[r2SCAN+U] Fe1 O1 (C2/c, #15): specific heat at 300 K = 0.595 J/(g K)
[r2SCAN meta-GGA] BaIr2GaB (I4mm): nearest neighbours (Ir–B) = 2.10 Å, nearest neighbours (Ir–Ga) = 2.48 Å, nearest neighbours (Ba–Ir) = 3.35 Å
[r2SCAN meta-GGA] Hf1 Mg3 Pt4 (Pmma, #51): permittivity at 633 nm (ε1) = -8.1, permittivity at 633 nm (ε2) = 20
[DFT-LDA] Ba2 Na1 Sr1 (Cmmm, #65): volume = 49.1 Å³ per atom
[r2SCAN meta-GGA] CoGaGe (P4/nmm): shear modulus = 81.2 GPa, Young's modulus = 202 GPa, Poisson ratio = 0.25, density = 7.85 g/cm³, hydrostatic bulk modulus = 130 GPa, universal anisotropy index = 0.15
[r2SCAN meta-GGA] S2 Zr9 (I4_1/amd, #141): rms displacement along one axis at 0 K (Zr) = 0.038 Å, rms displacement along one axis at 0 K (S) = 0.047 Å
[r2SCAN+rVV10] Hf2 S2 Se4 Zr1 (C2, #5): lowest optical phonon at the zone centre (negative if imaginary) = 57.44 cm⁻¹
[HSE06 hybrid DFT] monoclinic ZrO2, F–Si defect pair (F_i–Si_Zr) (remark: Si_Zr–F_i can rearrange into a lower defect; the host may rearrange around Si_Zr–F_i(+2); shallow levels aren't counted): highest stable charge = 2 e